Calculated properties

formula & symmetry & system & functional & remark & result \\
\hline
TbOsB$_{2}$ & No. 62 & - & DFT (r2SCAN) & - & CIE L* 75; a* -3; yellowness (b*) 4; colour coordinate C* (CIELAB) 5 \\
ZnAlSn & P4/nmm & 119Sn Mössbauer spectrum & DFT (r2SCAN) & - & Sn Mössbauer shift δ (w.r.t. CaSnO$_{3}$ or SnO$_{2}$) 2.67 mm/s; QS(Sn) 0.45 mm/s; zz component of the Sn electric-field-gradient tensor in its principal axis system -5.44 ×10²¹ V/m²; EFG asymmetry parameter η at the Sn site 0.00 \\
LuV$_{x}$Mn$_{1-x}$O$_{3}$ (x = 0.5) & No. 62 & randomly substituted solid solution & r²SCAN+U & - & formation energy -3.12 eV/atom \\
Pd$_{4}$Se(100) [P$\bar{4}$2$_{1}$c] deposited on CuAlS$_{2}$(101) [I$\bar{4}$2d] & - & - & r²SCAN+rVV10 & - & d$_{min}$ (film–substrate) 2.34 Å; interfacial dipole energy -0.47 eV \\
FePdCu & No. 12 & - & DFT (r2SCAN) & - & zz component of the Cu electric-field-gradient tensor in its principal axis system -2.02 ×10²¹ V/m²; EFG asymmetry parameter η at the Cu site 0.20; size of the Cu NMR quadrupolar coupling C$_{Q}$ 10.7 MHz; highest NQR transition frequency for Cu 5.40 MHz \\
BaF$_{2}$(111) [Fm$\bar{3}$m] deposited on Pd(111) [Fm$\bar{3}$m] & - & - & r²SCAN+rVV10 & an idealized interface; this method failed its lab check & clamped-ion inverse interface capacitance -0.5 m²/F; interface contribution to EOT (frozen ions) -0.2 Å \\
Hf$_{2}$(CN$_{2}$)N$_{2}$ & No. 164 & - & DFT (r2SCAN) & - & ratio of bulk to shear moduli (K/G) 5.58; longitudinal sound velocity v$_{L}$ 5.20 km s⁻¹; shear wave velocity 1.98 km s⁻¹; mean acoustic wave velocity 2.24 km s⁻¹; Θ$_{D}$ 289 K; minimum lattice thermal conductivity κ$_{min}$ 0.96 W/m·K \\
Ge3O4 & P42/mbc & N on O's site, site 8h at 0.1 0.62 0, in the growth that favours it most & r²SCAN with HSE06 band edges & further charges may be stable & E$_{form}$ at the VBM (q = 0) 1.49 eV; E$_{form}$ at the VBM (q = -1) 2.37 eV \\
ScNb$_{2}$O$_{6}$ & No. 14 & - & DFT (r2SCAN) & has imaginary modes; without LO-TO splitting & highest optical phonon frequency at Γ 727 cm⁻¹ \\
YTiN$_{2}$ & No. 166 & - & DFT (r2SCAN) & - & net spin moment 0.00 μB per atom \\
FrAgGeF$_{6}$ & No. 149 & - & DFT (r2SCAN) & - & fluorine 2p occupation number per atom 5.6; occupied F 2p band center relative to the valence band maximum -3.77 eV \\
YMgTe2 & P-3m1 & start: r²SCAN & G0W0 from r²SCAN & - & τ$_{e}$ at 2 eV (G₀W₀) 3.3 fs; G₀W₀ IMFP for 2 eV electrons 1.0 nm; G₀W₀ IMFP for 5 eV electrons 0.7 nm \\
Y3Al on amorphous SiO2 & - & - & r²SCAN with HSE06 band edges & a learned potential made the glass; doubtful & Schottky barrier to the valence band 5.744 eV \\
Mg$_{4}$B$_{6}$O$_{12}$S & No. 217 & - & DFT (r2SCAN) & - & highest polar longitudinal optical phonon frequency 1157 cm⁻¹ \\
MgZnS2 & R-3m & - & DFT (LDA) & without LO-TO splitting & highest optical phonon frequency at Γ 470 cm⁻¹ \\
MnNi2Au & P4/mmm & - & DFT (r2SCAN) & - & ε$_{1}$ at 633 nm -2.1; absorptive part ε$_{2}$ of the complex permittivity for 633 nm light 33 \\
Ta$_{2}$B(001) [I4/mcm] deposited on NiO(100) [Fm$\bar{3}$m] & - & - & r²SCAN+rVV10 & - & d$_{min}$ (film–substrate) 2.11 Å; interfacial dipole energy 1.54 eV \\
K$_{3}$As (tripotassium arsenide) & No. 194 & - & HSE06 with spin–orbit coupling & - & intrinsic electrical conductivity in the a direction divided by the relaxation time at 600 K 0.019 ×10¹⁸ per Ω m s; intrinsic electrical conductivity in the a direction divided by the relaxation time at 900 K 0.29 ×10¹⁸ per Ω m s; relaxation-time-normalized electrical conductivity of the undoped crystal parallel to the c axis at 600 K 0.026 ×10¹⁸ per Ω m s; relaxation-time-normalized electrical conductivity of the undoped crystal parallel to the c axis at 900 K 0.39 ×10¹⁸ per Ω m s \\
Ru2MoNiAl4 & P4mm & - & BLYP+SOC & - & average DOS within approximately ±0.2 eV of the Fermi level 0.646 states/eV per atom \\
KAgAl2S4 & I-42m & - & hybrid DFT (HSE06) & - & elastic constant C$_{44}$ 0.79 GPa; highest phonon frequency at q = 0 for the cell used in the calculation 474.9 cm⁻¹; ν (Hill average) 0.427 \\
Ga$_{2}$Ti$_{5}$O$_{3}$ & No. 156 & - & DFT (r2SCAN) & - & density ρ 5.40 g/cc; energy of cohesion 5.41 eV/atom; Fermi-level density of states 0.289 per eV per atom \\
Zn$_{5}$Ga$_{2}$Al$_{2}$ & No. 74 & - & DFT (r2SCAN) & - & hyperbolic spectral bandwidth Δ(ħω) 0.00 eV; average interband ε₂ between 800 and 2500 nm 95 \\
shirokshinite (KNaMg$_{2}$Si$_{4}$O$_{10}$F$_{2}$) & - & (001) surface & DFT (r2SCAN) & may be polar & surface energy 1.04 J/m2 \\
BiZn$_{2}$VO$_{6}$ & No. 2 & Bi$_{Zn}$, site 2i at 0.28 0.91 0.59, in the growth that favours it most & r²SCAN with HSE06 band edges & further charges may be stable & E$_{form}$ at the VBM (q = +3) -3.67 eV; E$_{form}$ at the VBM (q = +2) -2.87 eV; E$_{form}$ at the VBM (q = +1) -1.97 eV \\